Computed values

Ba3ZnON2 [P4/mmm] by r2SCAN+SOC (remark: The undoped crystal's own electrons and holes change the coefficient by 10 μV/K or more up to 10¹⁸ per cm³ at 600 K and up to 10¹⁹ at 900 K, and the second set's often at heavier doping and lower temperature too. Those values, of which some even have their sign reversed, hang on the gap, and on giving electrons and holes the same relaxation time. r2SCAN usually makes a gap too narrow. HSE06 gives these bands a gap of 1.21 eV) => intrinsic a-axis conductivity normalised by the relaxation time τ at room temperature 1.4e-05 ×10¹⁸ per Ω m s, intrinsic a-axis conductivity normalised by the relaxation time τ at 600 K 0.018 ×10¹⁸ per Ω m s, intrinsic a-axis conductivity normalised by the relaxation time τ at 900 K 0.28 ×10¹⁸ per Ω m s, undoped conductivity σ along lattice vector c divided by scattering time τ at room temperature 2.7e-05 ×10¹⁸ per Ω m s, undoped conductivity σ along lattice vector c divided by scattering time τ at 600 K 0.031 ×10¹⁸ per Ω m s, undoped conductivity σ along lattice vector c divided by scattering time τ at 900 K 0.43 ×10¹⁸ per Ω m s
rock-salt thulium bismuthide by r2SCAN+SOC (remark: The undoped crystal's own electrons and holes change the coefficient by 10 μV/K or more up to 10²¹ per cm³ at 300 K, up to 10²¹ at 600 K and up to 10²¹ at 900 K, and the second set's often at heavier doping and lower temperature too. Those values, of which some even have their sign reversed, hang on the overlap, and on giving electrons and holes the same relaxation time. r2SCAN can close a real gap. In the DFT code and without spin-orbit coupling, HSE06 gives these bands no gap) => undoped conductivity σ divided by scattering time τ at room temperature 140 ×10¹⁸ per Ω m s, undoped conductivity σ divided by scattering time τ at 600 K 140 ×10¹⁸ per Ω m s, undoped conductivity σ divided by scattering time τ at 900 K 140 ×10¹⁸ per Ω m s
Y2CuInS4 [Cmcm] by HSE06+SOC => undoped conductivity σ divided by scattering time τ at 900 K 0.0014 ×10¹⁸ per Ω m s
CdIn2GeN4 [I-42m] by r2SCAN+SOC (remark: The undoped crystal's own electrons and holes change the coefficient by 10 μV/K or more up to 10¹⁹ per cm³ at 600 K and up to 10²⁰ at 900 K, and the second set's often at heavier doping and lower temperature too. Those values, of which some even have their sign reversed, hang on the gap, and on giving electrons and holes the same relaxation time. r2SCAN usually makes a gap too narrow. HSE06 gives these bands a gap of 1.16 eV) => undoped conductivity σ divided by scattering time τ at room temperature 0.00031 ×10¹⁸ per Ω m s, undoped conductivity σ divided by scattering time τ at 600 K 0.099 ×10¹⁸ per Ω m s, undoped conductivity σ divided by scattering time τ at 900 K 0.75 ×10¹⁸ per Ω m s